First-principles data

GeSe$_6$Sn$_2$ in P$\bar{3}$m1
functional: r2SCAN+rVV10
electron effective mass m*: 0.36 m_0

urea (CH4N2O) in P-421m, at 2 GPa
functional: HSE06+D3
electron effective mass m*: 0.78 m_0

La2TeSeHF in Imm2
functional: r2SCAN+rVV10
electron effective mass m*: 0.35 m_0

AgAlSc$_4$Se$_8$ in P$\bar{4}$2m
functional: DFT-HSE06
remark: doubtful
electron effective mass m*: 1.90 m_0

FrTl2NbSe4 in I-42m
functional: DFT-r2SCAN
remark: doubtful
electron effective mass m*: 1.12 m_0

LiLuSTe in P3m1
functional: r2SCAN+rVV10
electron effective mass m*: 0.77 m_0

ordered YIn$_{0.5}$Ga$_{0.5}$CO in P3m1
functional: DFT-r2SCAN
electron effective mass m*: 0.65 m_0

Ag$_2$GeMnTe$_4$ in Pmn2$_1$
functional: r2SCAN+rVV10
electron effective mass m*: 0.58 m_0